With DFT (r2SCAN), we obtain for the (001) surface of YbNi (Pnma) (ending in YbNi over YbNi) a μ<sub>loc</sub> (topmost Yb atoms) of 0.26 μB.

With DFT (r2SCAN), we obtain for rutile SnO<sub>2</sub> an averaged LO-phonon energy E<sub>LO</sub> of 72 meV.

With hybrid DFT (HSE06), we obtain for monoclinic K<sub>3</sub>CaHP<sub>2</sub>O<sub>8</sub> (001) (#12) (terminated by a half layer of KH, with O beneath, from the bulk band edges) a surface ionization energy of 6.34 eV.

With r2SCAN+U, we obtain for tetragonal NiV<sub>2</sub>O<sub>6</sub> (#136) a calculated density of 4.83 g/cm³.

Calculations on amorphous ZrHfSrON (19.6 at.% Zr, 10.2 at.% Hf, 7.9 at.% Sr, 52.4 at.% O and 10 at.% N) with r2SCAN+rVV10 (remark: a learned potential made the glass) yield a mass density (ρ) of 6.257 g/cm³, a Young modulus of 122.385 GPa, an average number of nearest neighbors per cation of 6.260, an average bond length d<sub>avg</sub> of 2.245 Å and a formation energy per atom (E<sub>form</sub>) of -3.271 eV atom⁻¹.

Calculations on orthorhombic Co<sub>3</sub>SnBi (011) (#62) with DFT (r2SCAN) yield a molecular CO<sub>2</sub> adsorption energy (DFT, r2SCAN) of -0.09 eV.

With DFT (r2SCAN), we obtain for hexagonal LaRu<sub>2</sub>Zn<sub>3</sub> (#191) a La-5d N(E<sub>F</sub>) per eV per La atom of 0.61, a La-4f N(E<sub>F</sub>) per eV per La atom of 0.079, a Ru-4d N(E<sub>F</sub>) per eV per Ru atom of 1.15 and a Zn-3d N(E<sub>F</sub>) per eV per Zn atom of 0.018.

With r2SCAN+rVV10, we obtain for the (110) surface of In2GeSe4 (C2/m) (ending in half a plane of Ge over Se) an isotropic surface stress f (tensile positive) of 0.1 N/m.

With hybrid DFT (HSE06), we obtain for rhombohedral Al<sub>6</sub>Si<sub>5</sub> (#167) (at 15 GPa) an average electron effective mass of 0.21 m_e.

With r2SCAN+rVV10, we obtain for orthorhombic SbSeI (#62) (at T = 300 K) a median free path of the heat carriers of 13 nm, a median heat-carrier speed of 1.4 km/s and a κ-weighted median phonon relaxation time of 9.1 ps.

Calculations on Sb<sub>Sn</sub> in perovskite SrSnO<sub>3</sub> (#62) (in the growth limit that most favours this defect) with r2SCAN with HSE06 band edges (remark: further charges may be stable) yield an E<sub>f</sub>(q = +1, E<sub>F</sub> = E<sub>VBM</sub>) of -3.00 eV.

With DFT (r2SCAN), we obtain for cubic ScAg<sub>2</sub>Al (#225) a wavelength of the dip in reflectivity of 490 nm and a reflectance at the local minimum of the reflection spectrum of 36 %.

With DFT (r2SCAN), we obtain for a random substitutional alloy of Sc<sub>0.25</sub>Hf<sub>0.75</sub>Al<sub>3</sub> (#221) a ΔH<sub>mix</sub> of -5.7 meV/atom, an enthalpic interaction parameter of -0.121 eV per shared site, a calculated density of 5.58 g/cm³ and an excess volume relative to Vegard's law of 0.0 %.

Calculations on a neutral P vacancy in CaNi2P2 (I4/mmm) (P-rich) with DFT (r2SCAN) yield a formation energy before geometry optimization of 3.13 eV and a ΔM<sub>net</sub> of 0.0 μB.

Calculations on WRu3 (P63/mmc) with DFT (r2SCAN) yield a W-5d N(E<sub>F</sub>) per eV per W atom of 0.63 and a Ru-4d N(E<sub>F</sub>) per eV per Ru atom of 0.98.

With HISS, we obtain for triclinic MnAu<sub>2</sub>Ag<sub>6</sub> (#2) (+1% [100] uniaxial strain) a theoretical bandgap energy of 0.00 eV.

Calculations on rhombohedral LiCr<sub>3</sub>Cl<sub>8</sub> (#166) with r2SCAN+U+rVV10 yield a Cr–Cl nearest-neighbor distance of 2.41 Å and a Li–Cl nearest-neighbor distance of 2.52 Å.

With DFT (r2SCAN), we obtain for tetragonal ZrZn<sub>2</sub>Ga (#123) a volume of 16.4 Å3/atom.

Calculations on BeO(10−10) (wurtzite type) covered by Bi(0001) with r2SCAN+rVV10 yield an equilibrium interface separation d<sub>eq</sub> of 3.23 Å.

With DFT-PBEsol, we obtain for Mg2NiAg (Fm-3m) a volume of 15.7 Å3/atom.

Calculations on monoclinic Pb<sub>2</sub>UTeO<sub>8</sub> (#14) with hybrid DFT (HSE06) yield a high-frequency relative permittivity of 4.51, a RI of 2.12, a linear birefringence of 0.085, a normal-incidence reflectance below the band gap of 0.130 and an electronic polarizability α<sub>e</sub> of 23.1 Å³ per formula unit.

With DFT (r2SCAN), we obtain for monoclinic ScIrO<sub>4</sub> (#14) a theoretical bandgap energy of 0.25 eV.

Calculations on tetragonal Hf<sub>4</sub>NbZn<sub>5</sub> (101) (#123) (slab thickness = 13.0 Å) with DFT-PBEsol yield a surface energy per unit area of 2.08 J/m^2.

Calculations on rhombohedral NaSbSSe (#160) with PET-OMAD-S (machine-learned potential) yield a volume of 24.3 Å3/atom.

With r2SCAN shifted to the HSE06 gap, we obtain for Na4Pu3MoN8 (Cm) a long-wavelength refractive index of 4.93, a high-frequency relative permittivity of 24.3, a n at 589 nm of 2.77, a long-wavelength refractive-index anisotropy of 4.503, a birefringence Δn at 589 nm of 0.559 and a lowest photon energy with direct absorption coefficient α<sub>dir</sub> ≥ 1 μm⁻¹ of 0.42 eV.

Calculations on tetragonal Ba<sub>4</sub>GeAs<sub>4</sub> (#137) with r2SCAN+rVV10 yield a K/μ of 1.92, a longitudinal speed of sound of 3.65 km/s, a speed of sound (transverse waves) of 2.03 km/s, a mean acoustic wave velocity of 2.26 km/s, a characteristic Debye temperature Θ of 208 K and a minimum lattice contribution to the thermal conductivity of 0.41 W m-1 K-1.

With DFT-PBEsol, we obtain for tetragonal TiRuNi<sub>2</sub>Ge<sub>2</sub> (#99) (remark: without LO-TO splitting) a highest-frequency Γ mode without LO–TO splitting of 317 cm^-1.

With r2SCAN with HSE06 band edges, we obtain for Ga<sub>S</sub> in orthorhombic Ga<sub>2</sub>S<sub>3</sub> (#44) (4d position, fractional coordinates 0, 0.33, 0.24) (remark: further charges may be stable) an unpaired-spin count for q = +1 of 0.00, an unpaired-spin count for q = -1 of 0.00 and an unpaired-spin count for q = -2 of 1.

With DFT (r2SCAN), we obtain for trigonal CsNiCuH<sub>6</sub> (#149) a theoretical bandgap energy of 0.74 eV.

Calculations on monoclinic C<sub>14</sub>H<sub>8</sub>N<sub>2</sub> (#4) (at 3 GPa) with HSE06+D3(BJ) (remark: doubtful: the cell isn't fully relaxed) yield a theoretical smallest valence-to-conduction band gap at the same k-point of 3.248 eV and a reciprocal of the direction-averaged inverse hole effective mass of 1.768 m_e.

Calculations on orthorhombic CaCu<sub>3</sub>Ga<sub>2</sub> (#63) with DFT (r2SCAN) yield a hyperbolic spectral bandwidth Δ(ħω) of 0.00 eV and a mean interband ε″ (800–2500 nm) of 39.

With DFT (r2SCAN), we obtain for rhombohedral BaMg<sub>4</sub>Ag<sub>2</sub>Zn (#166) (remark: metallic, and in good metals electrons carry most of the heat) a K/μ of 1.69, a longitudinal speed of sound of 3.89 km/s, a speed of sound (transverse waves) of 2.23 km/s, a mean acoustic wave velocity of 2.48 km/s, a characteristic Debye temperature Θ of 254 K and a minimum lattice contribution to the thermal conductivity of 0.55 W m-1 K-1.